First-principles data

Compound  Space group  Theory  Formation energy per atom [eV/atom]
LiTl2TiCl6  C2/m  r²SCAN+U+rVV10  -1.67
Na2SrGeBr6  R3  r2SCAN  -1.69
Sc2GeTe  R-3m  vdW-DF3-opt1  -1.11
La2ThSc3Bi4Sb2  C2/m  r2SCAN  -1.06
Be2TiO4  C2/c  r2SCAN  -3.03
HfTeH2  I4mm  PET-OMat-S (machine-learned potential)  -0.54
Y2Rh3In5  Cmc2_1  r²SCAN+rVV10  -0.66
PaIrSn  F-43m  r2SCAN  -0.76
CsMg4P3  P4/mmm  r²SCAN+rVV10  -0.81
Lu3AgGa2  P4/mmm  r2SCAN  -0.51
KVSe2  P63/mmc  MACE-MPA-0 (machine-learned potential)  -0.82
Sc3Rh5B2  P4/mbm  r2SCAN  -0.94
TiWPtAl3  Amm2  PBEsol  -0.48
AlNb2B6  P6/mmm  r²SCAN+rVV10  -0.47
C2H6IN  Pbca  r²SCAN+D3(BJ)  -0.08
Ba5PrCoHf5O18  R3  r²SCAN+rVV10  -3.46
ZrPd2Ga  Fm-3m  LDA  -0.77
Nb3Zn3C  Fd-3m  r2SCAN  -0.41
In3TiSn2N2  P3m1  RPA@r²SCAN  -0.09
CoMnO2  I-42d  r²SCAN+U  -1.59
Cs2K2ZnSb2  R-3m  r²SCAN+rVV10  -0.55
MnAlO3  P-1  r²SCAN+U  -2.66
Ba2GdAmO6  Fm-3m  r2SCAN  -3.14
Ni6AuAg3In2  P3m1  r2SCAN  0.11